DFT results

* InSc2AlO6 [Cm]: r2SCAN avg. distance from Sc to its 6 NNs 2.147 angstrom, avg. distance from Al to its 6 NNs 2.001 angstrom